Calculated properties

SrCaO2 [R-3m]; r²SCAN; cell volume V (hexagonal axes, 12 atoms) 185.2 Å³
BaTiSe3 [P3m1]; r²SCAN; cell volume V (Z = 1) 136.2 Å³; volume per atom 27.25 Å³
PbHgS2 [R3m]; PBE+D3(BJ); cell volume V (hexagonal axes, Z = 3) 280.1 Å³
Ag2FeTeO6 [P2_1/c]; r2SCAN+U; cell volume V 228.8 Å³; number of atoms in the cell 20